Calculated properties

Compound; Symmetry; Theory; Largest Pockels coefficient [pm/V]; Largest n3r [pm/V]; Largest n3r over the permittivity along the field [pm/V]
orthorhombic Rb2BeF4; Pnma, orthorhombic; DFT (r2SCAN); 0.00; 0.00; 0.00
orthorhombic In2AlN3; Cmc21, orthorhombic; DFT (r2SCAN); 2.01; 30.7; 2.54
orthorhombic Ba2CaBi2; Cmc21, orthorhombic; r²SCAN and r²SCAN+rVV10; 4.28; 102; 6.71
orthorhombic SrZnF4; Cmc21, orthorhombic; DFT (r2SCAN); 2.72; 9.26; 0.61